First-principles data

| compound | symmetry | system | functional | remark | result |
|---|---|---|---|---|---|
| La₃MnN (lanthanum manganese nitride) | No. 123 | - | MACE-MPA-0 (machine-learned potential) | - | maximum zone-centre vibrational frequency of the computational cell 280.7 cm^-1 |
| intermetallic ZrOsIrAl | No. 216 | - | B3LYP | - | calculated direct band gap 1.311 eV |
| Ti3MoSn2 | Cmmm | - | r²SCAN | - | mean Bader effective charge QB of Ti 1.03 e; mean Bader effective charge QB of Mo -0.84 e; mean Bader effective charge QB of Sn -1.13 e |
| Li₂SeO₄·H₂O | No. 4 | - | r²SCAN | - | 46 component of the elastic stiffness tensor in Voigt notation -0.1 GPa |
| HgGa₂Se₄ (mercury gallium selenide) | No. 111 | - | B1WC | - | average volume per atom 25.2 Å³ per atom |
| intermetallic Mg₅ZrAu₆ | No. 71 | - | r²SCAN | - | principal EFG component Vzz at the Zr site -2.36 ×10²¹ V/m²; EFG asymmetry (Zr) 0.41; abs(CQ) for Zr 10.1 MHz; frequency of the uppermost Zr NQR line 2.93 MHz |
| SrZr₅O₁₁ (strontium zirconium oxide) | No. 63 | - | r²SCAN | - | ΔHf -3.64 eV per atom |
| TiPo | No. 194 | - | HSE | - | calculated E_gap 0.00 eV |
| Ba₂ScIrO₆ (barium scandium iridium oxide) | No. 225 | - | r²SCAN | - | F_vib including zero-point energy at 50 K 55 meV per atom; F_vib including zero-point energy at 100 K 54 meV per atom; F_vib including zero-point energy at 200 K 42 meV per atom; F_vib including zero-point energy at 298 K 23 meV per atom; F_vib including zero-point energy at 600 K -75 meV per atom; F_vib including zero-point energy at 1000 K -261 meV per atom |
| F-43m GaAs(110) on Pnma SnS(100) | - | - | r2SCAN+rVV10 | - | work of separation 0.333 J m-2; shortest interfacial contact distance 2.35 Å; interface dipole potential 0.999 eV |
| AgMnPO₄ (silver manganese phosphate) | No. 2 | - | r2SCAN+U | - | convex hull distance ΔE_hull 0.0 meV per atom; calculated density 4.97 g/cm^3 |
| fluorite calcium fluoride | - | La_{Ca}-Va_{Ca} associate | HSE | at or just beyond a band edge in HSE06 | ε(-/2-) − Ev 9.50 eV; Ec − ε(-/2-) -0.04 eV |